{"compound": "A15 V3Si", "space_group": "Pm-3n", "method": "DFT (r2SCAN)", "vibrational entropy (50 K) [J/(mol K)]": 3.6, "vibrational entropy (100 K) [J/(mol K)]": 21.2, "vibrational entropy (200 K) [J/(mol K)]": 64.4, "vibrational entropy (298 K) [J/(mol K)]": 98.0, "vibrational entropy (600 K) [J/(mol K)]": 163.6, "vibrational entropy (1000 K) [J/(mol K)]": 213.6, "lab value": "standard entropy 101.46 J/(mol K) (298 K)"}